formula & symmetry & functional & result \\
\hline
YMnRuC2 & I-4m2 & r2SCAN+SOC & μ$_{orb}$ of Y (spins ∥ c) -0.003 μB; μ$_{orb}$ of Ru (spins ∥ c) 0.005 μB; orbital magnetic moment of ruthenium with spins along the a axis 0.008 μB \\
MnSiTe$_3$ & R-3 & r2SCAN+SOC & orbital magnetic moment of manganese with spins along the a axis 0.047 μB \\